Within r²SCAN, orthorhombic ZnGeN2 (Pna21) is found to have a highest longitudinal-optic (LO) polar mode frequency of 822 cm⁻¹.
Within r2SCAN+U, BaLa2NiO5 (Immm) is found to have a modulus of rigidity of 53.8 GPa, an E of 141 GPa, a Poisson's ratio of 0.31, a density of 6.61 g cm⁻³, a bulk modulus B of 121 GPa and a universal anisotropy index A^U of 0.73.
Within PBEsol, Co4MnTi3 (Im-3m, No. 229) is found to have a lowest Γ-point phonon frequency excluding acoustic modes (imaginary reported as negative) of 137.2 cm⁻¹.
A random alloy of (GaxAs1−x)2O3 (x = 0.625) (C2/m, No. 12) was studied in r²SCAN (remark: The cell didn't keep the structure that is given, since its atoms moved up to 1.5 Å from their sites, so its values are those of a distorted form), where its mean Ga–O bond distance in the given structure equals 2.04 Å and its mean As–O bond distance in the given structure equals 2.21 Å.